Calculated properties

When amorphous zirconium tantalum oxide (Ta/(Zr+Ta) = 0.39) is calculated with r2SCAN+rVV10 (remark: a learned potential made the glass), the material density is 6.563 g/cm³, the elastic modulus is 120.475 GPa, the average cation CN is 6.328, the mean bond length ⟨d⟩ is 2.083 angstrom and the energy of formation ΔEf is -3.394 eV/atom.